| Formula | Symmetry | Case | Theory | Remark | Result |
|---|---|---|---|---|---|
| SnIn₂Ag₃ | #123 | +2.25% uniaxial strain along [100] | DFT-LDA | doubtful | strain energy 1.233 meV per atom |
| cubic cadmium fluoride | - | +1.6% biaxial strain in the (001) plane | DFT-LDA | - | strain energy 3.781 meV per atom; mean in-plane normal stress in the tension-positive convention 3.348 GPa |
| cubic perovskite cesium magnesium fluoride | - | +0.8% biaxial strain in the (001) plane | DFT (PBEsol) | - | strain energy 0.384 meV per atom; mean in-plane normal stress in the tension-positive convention 0.870 GPa |
| TiSc₂SiO₇ | #8 | -3.6% biaxial strain in the (001) plane | PET-MAD-S 1.6 (machine-learned potential) | - | strain energy 24.91 meV per atom; mean in-plane normal stress in the tension-positive convention -9.447 GPa |
| zinc-blende aluminum phosphide | #216 | +1% biaxial strain in the (001) plane | DFT (PBEsol) | - | strain energy 1.528 meV per atom; mean in-plane normal stress in the tension-positive convention 1.217 GPa |
| Ag (silver) | - | -1.5% biaxial strain in the (001) plane | DFT (PBEsol) | doubtful: the k-mesh, or the interpolation on it, may be too coarse | strain energy 1.783 meV per atom; mean in-plane normal stress in the tension-positive convention -1.457 GPa |
| GeSi₃ | #156 | -1.6% biaxial strain in the (0001) plane | PET-OMat-S (machine-learned potential) | - | strain energy 6.923 meV per atom; mean in-plane normal stress in the tension-positive convention -3.391 GPa |
| wurtzite InN | P63mc | +3% biaxial strain in the (0001) plane, other dimensions held | GFN1-xTB (tight binding) | - | strain energy 15.93 meV per atom; mean in-plane normal stress in the tension-positive convention 4.566 GPa |
| Au | Fm-3m | +1% biaxial strain in the (001) plane | DFT (r2SCAN) | doubtful | strain energy -0.585 meV per atom |
| CoFe₄ | #69 | -1% uniaxial strain along [010] | MEAM (force field) | - | strain energy 0.797 meV per atom; uniaxial stress (tension positive) -2.173 GPa |
| LiI | Fm-3m | -1% uniaxial strain along [001] | DFT (PBEsol) | - | strain energy 0.355 meV per atom; uniaxial stress (tension positive) -0.404 GPa |
| zinc-blende boron phosphide | #216 | +2.4% uniaxial strain along [001], other dimensions held | PET-MAD-S 1.6+D3(BJ) (machine-learned potential) | - | strain energy 7.075 meV per atom; uniaxial stress (tension positive) 8.011 GPa |
| HfSiC₂ | #156 | +1% uniaxial strain along [1-100] | DFT (PBEsol) | - | strain energy 0.717 meV per atom; uniaxial stress (tension positive) 2.016 GPa |
| Zn₅Cd₅S₂Te₈ | #8 | +2% biaxial strain in the (100) plane, other dimensions held | MACE-MPA-0 (machine-learned potential) | - | strain energy 7.060 meV per atom; mean in-plane normal stress in the tension-positive convention 1.735 GPa |
| alpha-GaPO4 | P3121 | +1.5% shear strain between [1-100] and [0001] | DFT (PBEsol) | - | strain energy 0.267 meV per atom; shear stress 0.531 GPa |
| SnCdAgIr | #4 | +0.8% biaxial strain in the (100) plane | PET-OMAD-S (machine-learned potential) | - | strain energy 1.285 meV per atom; mean in-plane normal stress in the tension-positive convention 1.361 GPa |
| rock-salt barium telluride | - | -0.75% uniaxial strain along [110] | MACE-MPA-0 (machine-learned potential) | - | strain energy 0.312 meV per atom; uniaxial stress (tension positive) -0.299 GPa |
| rorisite (CaFCl) | P4/nmm | +3% biaxial strain in the (001) plane | optB88-vdW | - | strain energy 8.329 meV per atom; mean in-plane normal stress in the tension-positive convention 2.468 GPa |
| antifluorite beryllium carbide | - | +0.8% uniaxial strain along [111] | rSCAN | - | strain energy 0.613 meV per atom; uniaxial stress (tension positive) 3.689 GPa |
| gamma-CuTi-type AgTi | - | -1.5% biaxial strain in the (001) plane | EAM (force field) | - | strain energy 2.085 meV per atom; mean in-plane normal stress in the tension-positive convention -1.324 GPa |
| 2H-MoSSe | - | -1% biaxial strain in the (0001) plane | rev-vdW-DF2 | - | strain energy 3.137 meV per atom; mean in-plane normal stress in the tension-positive convention -2.511 GPa |
| D022 tantalum trialuminide | - | -2.4% biaxial strain in the (110) plane | PET-OMAD-S (machine-learned potential) | - | strain energy 17.77 meV per atom; mean in-plane normal stress in the tension-positive convention -8.067 GPa |
| Nb3Sb | Pm-3n | -1.2% uniaxial strain along [001] | DFT (PBEsol) | - | strain energy 2.210 meV per atom; uniaxial stress (tension positive) -3.356 GPa |
| GaN (gallium nitride) | - | -1% uniaxial strain along [0001] | DFT (PBEsol) | - | strain energy 1.271 meV per atom; uniaxial stress (tension positive) -3.487 GPa |